Computed values

1. Al₂LaCa (space group #38): r2SCAN meta-GGA absorption of a small sphere in water (400 to 700 nm) 24 μm²/μm³, absorption of a small sphere in water (700 to 1350 nm) 6.0 μm²/μm³
2. Ca3PdIn3Ge2 (space group P-62m): r2SCAN meta-GGA mean Bader charge (Ca) 1.37 e, mean Bader charge (Pd) -1.19 e, mean Bader charge (In) -0.02 e, mean Bader charge (Ge) -1.42 e